Calculated properties

DFT (r2SCAN) gives tetragonal ScSbSe [P4/nmm, No. 129] a cell volume of 146.2 Å³ and a number of atoms in the cell of 6. DFT (PBEsol) gives cubic TiW2 [Fd-3m, No. 227] a cell volume of 406.2 Å³ and a number of formula units Z of 8. DFT (r2SCAN) gives tetragonal YbPd2Si2 [I4/mmm, No. 139] a cell volume (Z = 2) of 169.5 Å³. PET-OMat-S (machine-learned potential) gives cubic CdAuSn [F-43m, No. 216] a cell volume of 292.3 Å³ and a number of atoms in the cell of 12. hybrid DFT (HSE06) gives cubic barium titanium oxide a cell volume (Z = 1) of 62.90 Å³. r²SCAN+rVV10 gives T2-MgAl2C2 [P-3m1, No. 164] a cell volume (Z = 1) of 56.75 Å³. SG4 predicts that rhombohedral RuPd2Si4 [R-3m, No. 166] has a cell volume (hexagonal axes) of 318.4 Å³, a number of atoms in the cell of 21 and a volume per atom of 15.16 Å³. DFT (PBEsol) gives monoclinic ZnPb2SnSe2S2 [P21/m, No. 11] a cell volume of 411.9 Å³ and a number of formula units Z of 2. r²SCAN+U gives cubic CaMn4Au3O12 [Im-3, No. 204] a cell volume (Z = 2) of 426.8 Å³. DFT (PBEsol) predicts that rhombohedral trizinc divanadate [R-3m, No. 166] has a cell volume (hexagonal axes, Z = 3) of 428.6 Å³. r²SCAN+U gives triclinic CsMnP6O18 [P-1, No. 2] a cell volume (52 atoms) of 819.5 Å³. rigid-ion Morse (force field) gives Ca2Zr3O8 [C2/m] a cell volume of 380.8 Å³ and a number of atoms in the cell of 26. SevenNet-l3i5 (machine-learned potential) gives Hf2PdCu2 [I4/mmm] a cell volume of 164.6 Å³ and a number of formula units Z of 2. DFT (r2SCAN) gives triclinic Bi3Ta12MoO36 [P1, No. 1] a cell volume of 668.7 Å³, a number of formula units Z of 1 and a volume per atom of 12.86 Å³. PET-OMat-S (machine-learned potential) gives tetragonal Co3Ni5 [P4/mmm, No. 123] a cell volume (8 atoms) of 86.33 Å³ and a volume per atom of 10.79 Å³. r²SCAN+rVV10 predicts that orthorhombic Ba3GeCl2 [Immm, No. 71] has a cell volume of 425.6 Å³ and a number of atoms in the cell of 12.